First-principles data

With r2SCAN+rVV10, we obtain for amorphous 54.8PbO–18.3Bi2O3–9.1Al2O3–17.8SiO2 (mol%) (remark: a learned potential made the glass) a mean Born charge (Al) of 2.82 e, a mean Born charge (Bi) of 3.63 e, a mean Born charge (O) of -2.32 e, a mean Born charge (Pb) of 2.88 e and a mean Born charge (Si) of 3.26 e.
With r2SCAN+rVV10, we obtain for amorphous 90.5In2O3-9.5SnO2 (mol%) (remark: a learned potential made the glass) a mean Born charge (In) of 3.27 e, a mean Born charge (O) of -2.17 e and a mean Born charge (Sn) of 3.98 e.
With r2SCAN+rVV10, we obtain for a-In17Te75Se8 (remark: a learned potential made the glass) a mean Born charge (In) of 2.92 e, a mean Born charge (Se) of -2.08 e and a mean Born charge (Te) of -0.41 e.
With r2SCAN+rVV10, we obtain for amorphous 48.1In2O3–51.9ZnO (mol%) (remark: a learned potential made the glass) a mean Born charge (In) of 3.22 e, a mean Born charge (O) of -2.15 e and a mean Born charge (Zn) of 2.13 e.